Calculations on amorphous Sn45In35Zr14Ge6 oxide with r2SCAN+rVV10 (remark: a learned potential made the glass; this method failed its lab check; its conductivities tend to be low) yield a harmonic Allen-Feldman heat conductivity at 300 K of 0.828 W/mK and a Dth at 300 K of 0.335 mm²/s.
Calculations on Al2O3-HfO2-Y2O3 glass (molar ratio 60.8:33.3:5.8) with r2SCAN+rVV10 (remark: a learned potential made the glass; this method failed its lab check; its conductivities tend to be low) yield a harmonic Allen-Feldman heat conductivity at 300 K of 1.06 W/mK and a Dth at 300 K of 0.429 mm²/s.
With r2SCAN+rVV10, we obtain for S59Ge21As20 glass (remark: a learned potential made the glass; this method failed its lab check; its conductivities tend to be low) a harmonic Allen-Feldman heat conductivity at 300 K of 0.200 W/mK and a Dth at 300 K of 0.147 mm²/s.
Calculations on Se89As11 glass with r2SCAN+rVV10 (remark: a learned potential made the glass; this method failed its lab check; its conductivities tend to be low) yield a harmonic Allen-Feldman heat conductivity at 300 K of 0.137 W/mK and a Dth at 300 K of 0.107 mm²/s.
Calculations on N0.5Si0.5 glass (mass density 3.029 g cm⁻³) with r2SCAN+rVV10 (remark: a learned potential made the glass; this method failed its lab check; its conductivities tend to be low) yield a harmonic Allen-Feldman heat conductivity at 300 K of 1.35 W/mK and a Dth at 300 K of 0.642 mm²/s.
Calculations on SnO2-GeO2-WO3 glass (molar ratio 52:28:20) with r2SCAN+rVV10 (remark: a learned potential made the glass; this method failed its lab check; its conductivities tend to be low) yield a harmonic Allen-Feldman heat conductivity at 300 K of 0.600 W/mK and a Dth at 300 K of 0.272 mm²/s.
With r2SCAN+rVV10, we obtain for SiO2-ZrO2-La2O3 glass (molar ratio 43.7:41.4:14.9) (remark: a learned potential made the glass; this method failed its lab check; its conductivities tend to be low) a harmonic Allen-Feldman heat conductivity at 300 K of 0.736 W/mK and a Dth at 300 K of 0.341 mm²/s.
With r2SCAN+rVV10, we obtain for Si30Ge29Se22S19 glass (remark: a learned potential made the glass; this method failed its lab check; its conductivities tend to be low) a harmonic Allen-Feldman heat conductivity at 300 K of 0.240 W/mK and a Dth at 300 K of 0.165 mm²/s.
With r2SCAN+rVV10, we obtain for Al2O3-SiO2-Y2O3 glass (molar ratio 62.7:30.5:6.8) (remark: a learned potential made the glass; this method failed its lab check; its conductivities tend to be low) a harmonic Allen-Feldman heat conductivity at 300 K of 1.23 W/mK and a Dth at 300 K of 0.531 mm²/s.
With r2SCAN+rVV10, we obtain for amorphous Si58Mg21P21 oxide (remark: a learned potential made the glass; this method failed its lab check; its conductivities tend to be low) a harmonic Allen-Feldman heat conductivity at 300 K of 0.852 W/mK and a Dth at 300 K of 0.456 mm²/s.